Calculations on InN (indium mononitride) (space group F-43m, cubic) with PBE yield a volume of the unit cell (Z = 4) of 128.1 Å³.

With PBE, we obtain for AlGaIn4As5P (space group Cm, monoclinic) a volume of the unit cell (24 atoms) of 647.6 Å³.

With PBEsol, we obtain for Cu6InAuS4 (space group R-3) a volume of the unit cell (hexagonal axes) of 578.9 Å³ and a number of formula units Z of 3.

With PBEsol, we obtain for InBNP (space group P3m1, trigonal) a volume of the unit cell of 54.84 Å³, a number of formula units Z of 1 and a volume per atom of 13.71 Å³.

With PBEsol, we obtain for V5Si (space group Cmmm, orthorhombic) a volume of the unit cell (12 atoms) of 154.4 Å³ and a volume per atom of 12.86 Å³.

With r²SCAN, we obtain for Ca3La2Sn4 (space group P21/c) a volume of the unit cell (Z = 2) of 563.6 Å³ and a volume per atom of 31.31 Å³.

Calculations on Au2MgSrGe2 (space group P-3m1, trigonal) with PET-OMAD-S (machine-learned potential) yield a volume of the unit cell (Z = 1) of 123.3 Å³ and a volume per atom of 20.54 Å³.

With SevenNet-0 (machine-learned potential), we obtain for InAlAg2O4 (space group P2/m, monoclinic) a volume of the unit cell (8 atoms) of 106.9 Å³.

With CHGNet 0.3.0 (machine-learned potential), we obtain for SrO2 (space group Cmcm) a volume of the unit cell of 208.5 Å³, a number of formula units Z of 4 and a volume per atom of 17.37 Å³.

With PBEsol, we obtain for In5AlAg6O12 (space group P-31m, trigonal) a volume of the unit cell of 335.4 Å³ and a number of formula units Z of 1.

Calculations on rutile iridium(IV) oxide with PBEsol yield a volume of the unit cell (Z = 2) of 63.06 Å³.

Calculations on Pd2Pt (space group I4/mmm, tetragonal) with PBE yield a volume of the unit cell (Z = 2) of 92.31 Å³.

Calculations on Pd5CoFe2 (space group P4/mmm, tetragonal) with EAM (force field) yield a volume of the unit cell (8 atoms) of 109.2 Å³.

With MS-PBEl, we obtain for CoIrNb (space group P6_3/mmc, hexagonal) a volume of the unit cell (Z = 2) of 82.05 Å³.

With r²SCAN, we obtain for Ta2SrN4 (space group Cmcm, orthorhombic) a volume of the unit cell of 350.8 Å³ and a number of formula units Z of 4.

With HSE06, we obtain for filled beta-cristobalite-type TaCsN2 a volume of the unit cell (Z = 8) of 701.4 Å³.

Calculations on Hg4CaS3Te2 (space group R3m, rhombohedral) with PET-MAD-S 1.6 (machine-learned potential) yield a volume of the unit cell (hexagonal axes, 30 atoms) of 928.0 Å³.

With r²SCAN, we obtain for K6O5H4 (space group P6_3mc, hexagonal) a volume of the unit cell of 465.6 Å³, a number of formula units Z of 2 and a volume per atom of 15.52 Å³.

With r²SCAN, we obtain for CdThF6 (space group P-6m2) a volume of the unit cell of 101.9 Å³ and a number of formula units Z of 1.

With PBEsol, we obtain for VHf (space group P-6m2, hexagonal) a volume of the unit cell of 35.43 Å³, a number of formula units Z of 1 and a volume per atom of 17.71 Å³.

Calculations on chalcopyrite cadmium tin diarsenide with HSE06 yield a volume of the unit cell (Z = 4) of 452.1 Å³ and a volume per atom of 28.26 Å³.

Calculations on InKI2 (space group R3m, rhombohedral) with BEEF-vdW yield a volume of the unit cell (hexagonal axes, Z = 3) of 569.3 Å³ and a volume per atom of 47.44 Å³.

Calculations on tetragonal BaTiO3 (space group P4mm) with PET-OMAD-S (machine-learned potential) yield a volume of the unit cell of 63.68 Å³, a number of formula units Z of 1 and a volume per atom of 12.74 Å³.

Calculations on Na4TiO4 (sodium orthotitanate) (space group Cmcm, orthorhombic) with r²SCAN yield a volume of the unit cell of 501.5 Å³ and a number of atoms in the cell of 36.